1. AgGe3Te4 (Pm): HSE06 (remark: without scattering by electrons; metallic, and in good metals electrons carry most of the heat; the lattice part leaves out scattering by electrons, so may be too high) κph(300 K) along a from HSE06 Boltzmann transport calculations 0.77 W m-1 K-1, κL along b at 300 K (BTE, HSE06) 1.12 W m-1 K-1, lattice thermal cond. κ_latt ∥ c (T = 300 K, HSE06, Boltzmann eq.) 0.55 W m-1 K-1, mean lattice contribution to the thermal conductivity at 300 K with all elements monoisotopic (Boltzmann equation, HSE06) 0.86 W m-1 K-1, κL along the highest-κL direction (BTE, HSE06, 300 K) 1.12 W m-1 K-1